First-principles data

hexagonal Ga3IrTa2 (P63/mmc, no. 194) by DFT-r2SCAN => ωp 3.17 eV, rms band velocity at the Fermi level 3.84 ×10⁵ m/s, ρ0λ product 19.9 ×10⁻¹⁶ Ω m², lowest free-carrier plasma energy 2.82 eV, highest plasma frequency ωp in any direction 3.77 eV, product of resistivity and electron mean free path along the most favourable axis 13.8 ×10⁻¹⁶ Ω m²
tetragonal Ga3CuPt4La2 (P-4m2, no. 115) by DFT-r2SCAN => ωp 3.93 eV, rms band velocity at the Fermi level 5.22 ×10⁵ m/s, ρ0λ product 17.5 ×10⁻¹⁶ Ω m², lowest free-carrier plasma energy 3.02 eV, highest plasma frequency ωp in any direction 4.31 eV, product of resistivity and electron mean free path along the most favourable axis 14.3 ×10⁻¹⁶ Ω m²
orthorhombic Zn4ZrMg2 (Immm, no. 71) by DFT-r2SCAN => ωp 4.57 eV, rms band velocity at the Fermi level 5.66 ×10⁵ m/s, ρ0λ product 14.6 ×10⁻¹⁶ Ω m², lowest free-carrier plasma energy 3.53 eV, highest plasma frequency ωp in any direction 5.69 eV, product of resistivity and electron mean free path along the most favourable axis 9.95 ×10⁻¹⁶ Ω m²
Zr3CSe3 (P21/m) by DFT-r2SCAN => ωp 2.12 eV, rms band velocity at the Fermi level 3.92 ×10⁵ m/s, ρ0λ product 47.2 ×10⁻¹⁶ Ω m², lowest free-carrier plasma energy 0.63 eV, highest plasma frequency ωp in any direction 3.47 eV, product of resistivity and electron mean free path along the most favourable axis 18.3 ×10⁻¹⁶ Ω m²
LaPd9In2 (P4/mmm) by DFT-r2SCAN => ωp 3.25 eV, rms band velocity at the Fermi level 3.49 ×10⁵ m/s, ρ0λ product 19.7 ×10⁻¹⁶ Ω m², lowest free-carrier plasma energy 2.47 eV, highest plasma frequency ωp in any direction 3.57 eV, product of resistivity and electron mean free path along the most favourable axis 17.9 ×10⁻¹⁶ Ω m²
Mg2Zn3Sn (P63/mmc) by DFT-r2SCAN => ωp 5.99 eV, rms band velocity at the Fermi level 9.55 ×10⁵ m/s, ρ0λ product 14.2 ×10⁻¹⁶ Ω m², lowest free-carrier plasma energy 4.73 eV, highest plasma frequency ωp in any direction 7.94 eV, product of resistivity and electron mean free path along the most favourable axis 8.60 ×10⁻¹⁶ Ω m²
tetragonal In2Ba3 (I4/mmm, no. 139) by DFT-r2SCAN => ωp 1.92 eV, rms band velocity at the Fermi level 4.00 ×10⁵ m/s, ρ0λ product 58.3 ×10⁻¹⁶ Ω m², lowest free-carrier plasma energy 1.35 eV, highest plasma frequency ωp in any direction 2.15 eV, product of resistivity and electron mean free path along the most favourable axis 46.7 ×10⁻¹⁶ Ω m²
monoclinic Co17Y2C (C2/m, no. 12) by DFT-r2SCAN => ωp 2.72 eV, rms band velocity at the Fermi level 2.13 ×10⁵ m/s, ρ0λ product 19.5 ×10⁻¹⁶ Ω m², lowest free-carrier plasma energy 2.42 eV, highest plasma frequency ωp in any direction 3.19 eV, product of resistivity and electron mean free path along the most favourable axis 16.1 ×10⁻¹⁶ Ω m²
tetragonal AgTeSe2 (P4/mmm, no. 123) by r2SCAN+rVV10 => ωp 6.50 eV, rms band velocity at the Fermi level 8.39 ×10⁵ m/s, ρ0λ product 12.1 ×10⁻¹⁶ Ω m², lowest free-carrier plasma energy 5.90 eV, highest plasma frequency ωp in any direction 6.77 eV, product of resistivity and electron mean free path along the most favourable axis 11.0 ×10⁻¹⁶ Ω m²
CaY3Ag2 (Pmc21) by DFT-r2SCAN => ωp 2.00 eV, rms band velocity at the Fermi level 2.16 ×10⁵ m/s, ρ0λ product 29.1 ×10⁻¹⁶ Ω m², lowest free-carrier plasma energy 1.39 eV, highest plasma frequency ωp in any direction 2.82 eV, product of resistivity and electron mean free path along the most favourable axis 15.6 ×10⁻¹⁶ Ω m²
La6P2SeS3 (C2/m) by r2SCAN+rVV10 => ωp 3.96 eV, rms band velocity at the Fermi level 6.20 ×10⁵ m/s, ρ0λ product 20.4 ×10⁻¹⁶ Ω m², lowest free-carrier plasma energy 3.61 eV, highest plasma frequency ωp in any direction 4.26 eV, product of resistivity and electron mean free path along the most favourable axis 18.3 ×10⁻¹⁶ Ω m²
Mn9Co7 (Pm-3m) by DFT-r2SCAN => ωp 3.47 eV, rms band velocity at the Fermi level 2.98 ×10⁵ m/s, ρ0λ product 13.4 ×10⁻¹⁶ Ω m², current spin polarisation P 79 %
tetragonal Ga9In2Zn (P4/mmm, no. 123) by DFT-r2SCAN => ωp 8.29 eV, rms band velocity at the Fermi level 11.6 ×10⁵ m/s, ρ0λ product 8.79 ×10⁻¹⁶ Ω m², lowest free-carrier plasma energy 5.64 eV, highest plasma frequency ωp in any direction 9.34 eV, product of resistivity and electron mean free path along the most favourable axis 7.10 ×10⁻¹⁶ Ω m²
tetragonal In2Pd9Sc (P4/mmm, no. 123) by DFT-r2SCAN => ωp 4.23 eV, rms band velocity at the Fermi level 3.97 ×10⁵ m/s, ρ0λ product 12.8 ×10⁻¹⁶ Ω m², lowest free-carrier plasma energy 3.37 eV, highest plasma frequency ωp in any direction 4.60 eV, product of resistivity and electron mean free path along the most favourable axis 11.4 ×10⁻¹⁶ Ω m²
monoclinic Al2Ga4Y3 (C2/m, no. 12) by DFT-r2SCAN => ωp 4.16 eV, rms band velocity at the Fermi level 6.26 ×10⁵ m/s, ρ0λ product 18.6 ×10⁻¹⁶ Ω m², lowest free-carrier plasma energy 3.53 eV, highest plasma frequency ωp in any direction 4.51 eV, product of resistivity and electron mean free path along the most favourable axis 16.8 ×10⁻¹⁶ Ω m²
orthorhombic AlYb2Ge3 (Pnma, no. 62) by DFT-r2SCAN => ωp 1.81 eV, rms band velocity at the Fermi level 2.00 ×10⁵ m/s, ρ0λ product 32.9 ×10⁻¹⁶ Ω m², lowest free-carrier plasma energy 1.40 eV, highest plasma frequency ωp in any direction 2.42 eV, product of resistivity and electron mean free path along the most favourable axis 19.5 ×10⁻¹⁶ Ω m²
Cu5Te2S2 (C2/m) by DFT-r2SCAN => ωp 2.32 eV, rms band velocity at the Fermi level 3.10 ×10⁵ m/s, ρ0λ product 30.1 ×10⁻¹⁶ Ω m², lowest free-carrier plasma energy 1.36 eV, highest plasma frequency ωp in any direction 3.25 eV, product of resistivity and electron mean free path along the most favourable axis 16.4 ×10⁻¹⁶ Ω m²
tetragonal ordered LaCo2Ge0.5Si1.5 (P4mm, no. 99) by DFT-r2SCAN => ωp 3.34 eV, rms band velocity at the Fermi level 3.43 ×10⁵ m/s, ρ0λ product 16.6 ×10⁻¹⁶ Ω m², lowest free-carrier plasma energy 3.07 eV, highest plasma frequency ωp in any direction 3.82 eV, product of resistivity and electron mean free path along the most favourable axis 13.6 ×10⁻¹⁶ Ω m²
tetragonal PtCoSr2N (P4/mmm, no. 123) by DFT-r2SCAN => ωp 0.62 eV, rms band velocity at the Fermi level 3.69 ×10⁵ m/s, ρ0λ product 611 ×10⁻¹⁶ Ω m², lowest free-carrier plasma energy 0.29 eV, highest plasma frequency ωp in any direction 1.00 eV, product of resistivity and electron mean free path along the most favourable axis 264 ×10⁻¹⁶ Ω m²
orthorhombic ZnAg3Ba2 (Fmmm, no. 69) by DFT-r2SCAN => ωp 3.78 eV, rms band velocity at the Fermi level 4.88 ×10⁵ m/s, ρ0λ product 19.0 ×10⁻¹⁶ Ω m², lowest free-carrier plasma energy 2.93 eV, highest plasma frequency ωp in any direction 4.36 eV, product of resistivity and electron mean free path along the most favourable axis 15.0 ×10⁻¹⁶ Ω m²
CrRhIr6 (P4/mmm) by DFT-r2SCAN => ωp 5.84 eV, rms band velocity at the Fermi level 4.76 ×10⁵ m/s, ρ0λ product 7.51 ×10⁻¹⁶ Ω m², lowest free-carrier plasma energy 4.34 eV, highest plasma frequency ωp in any direction 6.46 eV, product of resistivity and electron mean free path along the most favourable axis 6.30 ×10⁻¹⁶ Ω m²
tetragonal Ti2BaP2O (P4/mmm, no. 123) by DFT-r2SCAN => ωp 1.01 eV, rms band velocity at the Fermi level 1.86 ×10⁵ m/s, ρ0λ product 99.4 ×10⁻¹⁶ Ω m², lowest free-carrier plasma energy 0.73 eV, highest plasma frequency ωp in any direction 1.13 eV, product of resistivity and electron mean free path along the most favourable axis 84.3 ×10⁻¹⁶ Ω m²
tetragonal Ag2Pd5Ti (I4/mmm, no. 139) by DFT-r2SCAN => ωp 3.09 eV, rms band velocity at the Fermi level 3.69 ×10⁵ m/s, ρ0λ product 25.1 ×10⁻¹⁶ Ω m², lowest free-carrier plasma energy 2.83 eV, highest plasma frequency ωp in any direction 3.54 eV, product of resistivity and electron mean free path along the most favourable axis 21.4 ×10⁻¹⁶ Ω m²
monoclinic ordered MgTa0.5Nb1.5N3 (C2/m, no. 12) by DFT-r2SCAN => ωp 1.83 eV, rms band velocity at the Fermi level 3.75 ×10⁵ m/s, ρ0λ product 60.7 ×10⁻¹⁶ Ω m², lowest free-carrier plasma energy 1.40 eV, highest plasma frequency ωp in any direction 2.48 eV, product of resistivity and electron mean free path along the most favourable axis 37.1 ×10⁻¹⁶ Ω m²